1. SnMg2GeN4 in Pmn2_1, No. 31, tin vacancy (V_Sn), at the chemical potentials of the host's decomposition phases: r²SCAN with HSE06 band edges (remark: further charges may be stable) ΔE_f(q = +4) with the Fermi energy at the VBM 2.56 eV, ΔE_f(q = +3) with the Fermi energy at the VBM 2.78 eV, ΔE_f(q = +2) with the Fermi energy at the VBM 3.44 eV, ΔE_f(q = +1) with the Fermi energy at the VBM 4.95 eV, ΔE_f(q = 0) with the Fermi energy at the VBM 6.77 eV, ΔE_f(q = -1) with the Fermi energy at the VBM 8.88 eV
2. CuLiO in I4/mmm, No. 139, nitrogen at the oxygen position (N_O), under the most favorable growth conditions for the defect: r²SCAN with HSE06 band edges ΔE_f(q = 0) with the Fermi energy at the VBM 3.10 eV, ΔE_f(q = -1) with the Fermi energy at the VBM 4.29 eV
3. alpha-beryllium iodide in Ibam, No. 72, copper interstitial (Cu_i), at the chemical potentials of the host's decomposition phases: r²SCAN+rVV10 with HSE06 band edges ΔE_f(q = +1) with the Fermi energy at the VBM -0.13 eV, ΔE_f(q = 0) with the Fermi energy at the VBM 3.24 eV, ΔE_f(q = -1) with the Fermi energy at the VBM 5.94 eV, ΔE_f(q = -2) with the Fermi energy at the VBM 10.95 eV
4. LuY3O6 in C2, Ni on Lu's site, site 2a at 0 0 0, in the growth that favours it most: r²SCAN with HSE06 band edges (remark: further charges may be stable) ΔE_f(q = +3) with the Fermi energy at the VBM -0.21 eV, ΔE_f(q = +1) with the Fermi energy at the VBM 1.01 eV, ΔE_f(q = 0) with the Fermi energy at the VBM 2.24 eV, ΔE_f(q = -1) with the Fermi energy at the VBM 4.09 eV, ΔE_f(q = -2) with the Fermi energy at the VBM 8.31 eV, ΔE_f(q = -3) with the Fermi energy at the VBM 13.35 eV
5. In3Sc2YSe6 in C2/m, No. 12, fluorine at the selenium position (F_Se), 4i site at (0.28, 0, 0.8), under the growth conditions most favorable for the defect: r²SCAN+rVV10 with HSE06 band edges ΔE_f(q = +1) with the Fermi energy at the VBM 1.26 eV, ΔE_f(q = 0) with the Fermi energy at the VBM 1.98 eV
6. stillwellite-type lanthanum borogermanate in P3_1, No. 144, antisite germanium on the boron sublattice (Ge_B), under the most favorable growth conditions for the defect: r²SCAN with HSE06 band edges (remark: further charges may be stable) ΔE_f(q = 0) with the Fermi energy at the VBM 2.25 eV, ΔE_f(q = -1) with the Fermi energy at the VBM 5.47 eV
7. CaC2O4 in Pmna, F on O's site, site 4h at 0 0.47 0.18, in the growth that favours it most: r²SCAN with HSE06 band edges ΔE_f(q = +1) with the Fermi energy at the VBM -0.36 eV, ΔE_f(q = 0) with the Fermi energy at the VBM 2.32 eV
8. LaSeF (lanthanum fluoride selenide) in P6_3/mmc, No. 194, fluorine self-interstitial (F_i), under the most favorable growth conditions for the defect: r²SCAN with HSE06 band edges ΔE_f(q = +1) with the Fermi energy at the VBM 2.23 eV, ΔE_f(q = 0) with the Fermi energy at the VBM 2.79 eV, ΔE_f(q = -1) with the Fermi energy at the VBM 3.71 eV
9. Y2Se3 (yttrium sesquiselenide) in Fddd, No. 70, selenium self-interstitial (Se_i), under the most favorable growth conditions for the defect: r²SCAN+rVV10 with HSE06 band edges (remark: further charges may be stable) ΔE_f(q = 0) with the Fermi energy at the VBM 1.10 eV
10. Al3GaN4 in Pm, No. 6, holmium at the gallium position (Ho_Ga), under the most favorable growth conditions for the defect: r²SCAN with HSE06 band edges ΔE_f(q = +1) with the Fermi energy at the VBM 1.56 eV, ΔE_f(q = 0) with the Fermi energy at the VBM 1.94 eV
11. YF3 (yttrium trifluoride) in P6_3/m, No. 176, titanium at the yttrium position (Ti_Y), under the most favorable growth conditions for the defect: r²SCAN with HSE06 band edges (remark: further charges may be stable) ΔE_f(q = +1) with the Fermi energy at the VBM -3.49 eV, ΔE_f(q = -1) with the Fermi energy at the VBM 8.43 eV, ΔE_f(q = -2) with the Fermi energy at the VBM 18.48 eV, ΔE_f(q = -3) with the Fermi energy at the VBM 28.53 eV
12. Al7BN8 in Cm, No. 8, lanthanum at the aluminum position (La_Al), Wyckoff position 4b at (0.34, 0.24, 0.17), most favourable chemical potential limit for the defect: r²SCAN with HSE06 band edges (remark: further charges may be stable) ΔE_f(q = -4) with the Fermi energy at the VBM 23.76 eV
13. w-boron nitride in P6_3mc, No. 186, germanium at the boron position (Ge_B), under the most favorable growth conditions for the defect: r²SCAN with HSE06 band edges ΔE_f(q = -1) with the Fermi energy at the VBM 13.88 eV
14. ZnInGaO4 (indium gallium zinc oxide) in R3m, No. 160, silver at the zinc position (Ag_Zn), under the most favorable growth conditions for the defect: r²SCAN with HSE06 band edges ΔE_f(q = 0) with the Fermi energy at the VBM 1.87 eV, ΔE_f(q = -1) with the Fermi energy at the VBM 4.25 eV
15. Sc3InS6 in R3, S on In's site, in the growth that favours it most: r²SCAN with HSE06 band edges ΔE_f(q = +1) with the Fermi energy at the VBM 1.20 eV, ΔE_f(q = 0) with the Fermi energy at the VBM 2.14 eV, ΔE_f(q = -1) with the Fermi energy at the VBM 3.11 eV
16. BaTi5O11 (barium pentatitanate) in P2_1/c, No. 14, carbon at the oxygen position (C_O), Wyckoff position 4e (0.21, 0.57, 0.67), at the chemical potential limit most favorable to the defect: r²SCAN with HSE06 band edges (remark: further charges may be stable) ΔE_f(q = +4) with the Fermi energy at the VBM -8.90 eV, ΔE_f(q = +2) with the Fermi energy at the VBM -2.00 eV, ΔE_f(q = +1) with the Fermi energy at the VBM 1.21 eV, ΔE_f(q = 0) with the Fermi energy at the VBM 4.43 eV, ΔE_f(q = -1) with the Fermi energy at the VBM 7.70 eV, ΔE_f(q = -2) with the Fermi energy at the VBM 10.91 eV